When the CdO (100) [Fm-3m]/SnSe2 (0001) [P-3m1] heterojunction is calculated with r2SCAN+rVV10 with HSE06 band edges, the band offset VBM(CdO) − VBM(SnSe2) is 0.26 eV and the band offset CBM(CdO) − CBM(SnSe2) is -0.13 eV.
When orthorhombic SrCu6Al in Immm is calculated with r2SCAN meta-GGA, the ΔHf is -0.07 eV per atom.
We ran PBEsol+DMFT at 600 K on monoclinic LiMgTi3VN6 in C2 (double counting: following, bands: pbesol, kelvin: 600) and found that its proportion of states on the magnetic ions at the poorer edge of the DMFT band gap, defined as 0 if the gap is absent or set by a broad band is 0.00 %.
In experiments on HgSb4S8 (C2/c), the band gap is 1.68 eV. When monoclinic HgSb4S8 in C2/c (geometry: r2SCAN-rVV10) is calculated with r2SCAN+rVV10 with independent particles and HSE06's gap, where absorption reaches 1 per μm (remark: by direct transitions alone, 0.35 eV above the indirect gap), the calculated optical energy gap is 2.09 eV.
When CaMg5Se6 in C2/m is calculated with HSE06 hybrid DFT, the high-frequency dielectric constant ε∞ is 5.77, the refr. index is 2.40, the birefringence magnitude is 0.002, the optical reflectivity at photon energies below Eg is 0.170 and the electronic polarisability is 37.7 Å³ per formula unit.
When tetragonal PdCu4Al5 in P4/mmm is calculated with r2SCAN meta-GGA, the reflectance at a wavelength of 450 nm is 68 %, the reflectance at a wavelength of 550 nm is 71 %, the reflectance at a wavelength of 633 nm is 69 % and the reflectance at a wavelength of 650 nm is 69 %.
When Hf3ZrO8 in I-42m is calculated with GW (G0W0@r2SCAN), the calculated Eg^dir is 6.66 eV, the quasiparticle residue at the top of the valence band is 0.78, the quasiparticle weight at the conduction band minimum is 0.82, the calculated Eg (with SOC) is 6.63 eV and the calculated smallest same-k valence-to-conduction gap with SOC is 6.67 eV.
When trigonal CoAgAl in P3m1 is calculated with r2SCAN meta-GGA, the cell volume per atom is 14.5 Å3/atom.
When orthorhombic FeSiB in Cmcm is calculated with r2SCAN meta-GGA, the compression modulus is 165 GPa.
We ran r2SCAN meta-GGA on C40 VSi2 (0001) in P6222 (VSi2-terminated, with VSi2 beneath) and found that its outward displacement of the outermost V atoms relative to the slab centre is -0.03 Å and its outward displacement of the outermost Si atoms relative to the slab centre is 0.05 Å.
We ran SCAN+rVV10 on LaPt12B6 in R-3m and found that its density of states N(E) averaged over approximately EF ± 0.4 eV is 0.368 states/eV per atom.
When P41212 SiO2(001) on Pnma GeS(001) is calculated with r2SCAN+rVV10 with HSE06 band edges, the band offset VBM(SiO2) − VBM(GeS) is -3.88 eV and the band offset CBM(SiO2) − CBM(GeS) is 1.99 eV.
When tetragonal LaNiRuSn2 in P4/nmm is calculated with HSE06 hybrid DFT, the calculated band-gap energy is 0.00 eV.
When tetragonal Ti4TaFe5 in P4/mmm is calculated with r2SCAN meta-GGA, the ΔHf is -0.18 eV per atom.
When tetragonal Ti3Te2 in I4/mmm is calculated with r2SCAN+rVV10, the partial DOS of Ti 3d states at EF per eV and Ti atom is 1.02, the partial DOS of Te 5s states at EF per eV and Te atom is 0.013 and the partial DOS of Te 5p states at EF per eV and Te atom is 0.092.
When an arsenic-on-nitrogen substitution in w-AlN is calculated with HSE06 hybrid DFT, the triple donor level (+2/+3) above Ev is 0.47 eV, the triple donor level (+2/+3) below Ec is 5.13 eV, the double donor level (+1/+2) above Ev is 0.55 eV, the double donor level (+1/+2) below Ec is 5.05 eV, the donor level (0/+1) above Ev is 1.26 eV and the donor level (0/+1) below Ec is 4.34 eV.
We ran r2SCAN+rVV10 on Eu2PI in R-3m and found that its magnetic moment on the europium atom is 6.80 μ_B and its magnetic moment on the phosphorus atom is -0.12 μ_B.
When Mg2ZnO3 in P-6m2 (+2% biaxial strain in the (0001) plane) is calculated with DFT (PBEsol), the softest optical mode frequency at q = 0 (negative if unstable) is 105.8 1/cm, the κl,avg (300 K) is 23.18 W/m·K, the phonon thermal conductivity perpendicular to the c-axis at room temperature is 21.41 W/m·K, the c-axis component of the lattice thermal conductivity tensor at room temperature is 26.71 W/m·K and the average lattice thermal conductivity of the isotopically pure crystal at room temperature is 23.75 W/m·K.
We ran r2SCAN+rVV10 on rhombohedral Na2BiInCl6 in R3 and found that its energy spacing of the two uppermost valence bands is 1.08 eV.
When SrNi2Zn2 in Fddd is calculated with r2SCAN meta-GGA, the ρλ along the worst axis is 29.5 ×10⁻¹⁶ Ω m².
We ran r2SCAN meta-GGA on tetragonal FeRh4PdGa2 in P4/mmm and found that its reflectance at a wavelength of 450 nm is 58 %, its reflectance at a wavelength of 550 nm is 59 %, its reflectance at a wavelength of 633 nm is 59 % and its reflectance at a wavelength of 650 nm is 59 %.
When trigonal Ca3SeS2 in P-3m1 is calculated with HSE06 hybrid DFT, the calculated band-gap energy is 3.11 eV.
We ran r2SCAN+rVV10 on the (1-12) surface of Ge4Se3S in P-1 (ending in SeS over 2 Se and 4 Ge) and found that its surface energy per unit area is 0.36 J/m2.
We ran r2SCAN meta-GGA on orthorhombic Mg6Pd5Bi in Immm and found that its Im ε_inter at ħω = 0.5 eV is 116, its Im ε_inter at ħω = 0.75 eV is 62, its Im ε_inter at ħω = 1 eV is 33, its Im ε_inter at ħω = 1.25 eV is 22, its Im ε_inter at ħω = 1.5 eV is 20 and its Im ε_inter at ħω = 2 eV is 14.